First-principles data

| Formula | Space group | Case | Functional | Remark | Result | measured |
|---|---|---|---|---|---|---|
| In$_4$AuSb$_2$As$_3$ | No. 44 | - | LDA | doubtful: it includes the strain energy of another functional's geometry | E$_{form}$ -0.03 eV per atom | - |
| FePd$_6$Zn$_2$ | No. 136 | - | r2SCAN | - | plasma frequency 4.58 eV; rms band velocity at the Fermi level 5.56 ×10⁵ m/s; ρλ 15.1 ×10⁻¹⁶ Ω m²; smallest intraband plasma frequency 4.42 eV; maximum plasma frequency 4.66 eV; ρλ along the most favorable axis 14.3 ×10⁻¹⁶ Ω m² | - |
| MgVN$_2$(11-20) | No. 166 | 8.7 Å film | PBEsol | - | D(E) averaged from about 0.2 eV below to about 0.2 eV above E$_F$ 0.440 states/eV per atom; spin polarization near the Fermi level 35.83 %; largest on-site spin moment 0.471 μ_B | - |
| double perovskite strontium yttrium tantalate(010) | - | 11.7 Å film | BEEF-vdW | doubtful: it includes the strain energy of another functional's geometry | surface energy 1.16 J m-2 | - |
| Th$_2$RhCu$_2$(010) | No. 63 | - | RPBE | - | adsorption energy of intact N$_2$ (RPBE) -0.24 eV | - |
| Co3Fe2Pt | P3m1 | - | OFR2 | - | magnetic moment 1.84 μB/atom | - |
| AgTeOF$_3$ | No. 86 | - | r2SCAN | - | E$_{form}$ -1.63 eV per atom | - |
| K$_2$TbPuTe$_4$ | No. 10 | - | r2SCAN+rVV10 shifted to the HSE06 gap | - | n(589 nm) nearly ⊥ ab 2.45; n(589 nm) at 8° from the a axis 2.82; n$_b$(589 nm) 2.95 | - |
| CaMgNiGe$_2$ | No. 119 | - | r2SCAN | - | ε′(633 nm) 2.9; imaginary part of the relative permittivity at 633 nm 15 | - |
| Ta2FePtSn2 | I-42d | - | r2SCAN | - | rms vibrational amplitude of tantalum in the c direction at 298 K 0.058 Å; u$_{rms}$ of Ta perpendicular to c at 298 K 0.058 Å; rms vibrational amplitude of iron in the c direction at 298 K 0.059 Å; u$_{rms}$ of Fe perpendicular to c at 298 K 0.060 Å; rms vibrational amplitude of platinum in the c direction at 298 K 0.058 Å; u$_{rms}$ of Pt perpendicular to c at 298 K 0.058 Å | - |
| beryllium carbide | No. 225 | - | MS2 | - | E$_{form}$ -0.26 eV per atom | formation enthalpy = -27.96 kcal/mol (298.15 K) |
| ordered AgInTe$_{1.5}$Se$_{0.5}$ | No. 5 | at 300 K | r2SCAN+rVV10 | - | frequency ω at which the normalized cumulative κ$_L$ of 100 nm grains reaches 50% 29 cm⁻¹; frequency ω at which the normalized cumulative κ$_L$ of 100 nm grains reaches 90% 79 cm⁻¹ | - |